DFT results

CdZn6O7 (Imm2); MACE-MPA-0 (machine-learned potential); volume of the conventional unit cell (28 atoms): 363.4 Å³